Simulation summary

## orthorhombic intermetallic CoPtCu2Al8 (C222, no. 21)
GGA-PBE results
volume of the unit cell: 359.3 Å³
number of formula units Z: 2

## monoclinic Pd2PSb2I (P21, no. 4)
GGA-PBEsol results
unit cell volume (12 atoms): 259.5 Å³

## orthorhombic HfSi (hafnium silicide) (Cmmm, no. 65)
PET-OMat-S (machine-learned potential) results
volume of the unit cell: 71.13 Å³
number of atoms in the cell: 4

## cubic Mn3Ge (manganese germanide) (Pm-3m, no. 221)
GGA-PBEsol results
unit cell volume: 46.39 Å³
number of atoms in the cell: 4

## tetragonal intermetallic CoPd9Zn2 (P4/mmm, no. 123)
r2SCAN meta-GGA results
cell volume V (12 atoms): 173.0 Å³

## tetragonal KAgSe (potassium silver selenide) (I41/amd, no. 141)
GGA-PBE results
conventional cell volume: 985.9 Å³
number of atoms in the cell: 24

## monoclinic Cd2Zn4Te5Se (Cm, no. 8)
Stillinger-Weber (force field) results
cell volume (Z = 2): 698.6 Å³
volume per atom: 29.11 Å³

## Cu9(PO4)8 (P-1)
r2SCAN+U results
unit cell volume: 584.1 Å³
number of formula units Z: 1

## Cd4Se3S (Pm-3m)
GGA-PBE results
volume of the unit cell: 183.8 Å³
number of formula units Z: 1

## orthorhombic Tl3NbS4 (thallium niobium sulfide) (Pnma, no. 62)
r2SCAN+rVV10 results
conventional cell volume: 918.4 Å³
number of formula units Z: 4

## rutile-type MnF2
PET-OMat-S (machine-learned potential) results
volume of the unit cell: 82.84 Å³
number of formula units Z: 2

## Rb2KBP2 (C2/c)
r2SCAN+rVV10 results
cell volume V: 736.3 Å³
number of atoms in the cell: 24

## Nb (Cccm)
r2SCAN meta-GGA results
unit cell volume: 221.7 Å³
number of atoms in the cell: 12

## tetragonal Cd2GeSiSb4 (I-4, no. 82)
WC results
unit cell volume: 487.9 Å³
number of formula units Z: 2
volume per atom: 30.49 Å³

## ThHg2 (P63/mmc)
r2SCAN meta-GGA results
volume of the unit cell: 155.2 Å³
number of formula units Z: 2

## double perovskite WNiBa2O6
revPBE results
unit cell volume: 550.4 Å³
number of formula units Z: 4
volume per atom: 13.76 Å³

## tetragonal intermetallic HfNbPd (P4/nmm, no. 129)
MACE-MPA-0 (machine-learned potential) results
volume of the conventional unit cell (6 atoms): 109.7 Å³
volume per atom: 18.29 Å³

## triclinic K8SrCdW4ReO24As (P1, no. 1)
r2SCAN meta-GGA results
volume of the unit cell (Z = 1): 748.0 Å³

## TiNiSi-type SnPdLa
GGA-PBEsol results
volume of the conventional unit cell (Z = 4): 283.4 Å³

## chalcopyrite-type ZnGeP2
CHGNet 0.3.0 (machine-learned potential) results
cell volume (Z = 4): 328.3 Å³

## monoclinic LiCePu2S4 (lithium cerium plutonium sulfide) (P2/m, no. 10)
r2SCAN meta-GGA results
volume of the unit cell: 181.6 Å³
number of atoms in the cell: 8

## orthorhombic ScLaO3
r2SCAN+rVV10 results
cell volume V: 264.0 Å³
number of atoms in the cell: 20

## orthorhombic GeSi9 (Imm2, no. 44)
GFN1-xTB (tight binding) results
cell volume: 444.2 Å³
number of atoms in the cell: 20

## tetragonal AlGa2BSb4 (P-42m, no. 111)
DFT-LDA results
unit-cell volume (8 atoms): 200.2 Å³
volume per atom: 25.03 Å³